First-principles data

Cu4AuGa2 [Immm] by r²SCAN → interband ε2 (0.5 eV) 82, interband ε2 (0.75 eV) 45, interband ε2 (1 eV) 23, interband ε2 (1.25 eV) 19, interband ε2 (1.5 eV) 15, interband ε2 (2 eV) 12
Y4Cu3Ag [Pmmm, No. 47] by r²SCAN → interband ε2 (0.5 eV) 50, interband ε2 (0.75 eV) 49, interband ε2 (1 eV) 30, interband ε2 (1.25 eV) 13, interband ε2 (1.5 eV) 6.9, interband ε2 (2 eV) 5.4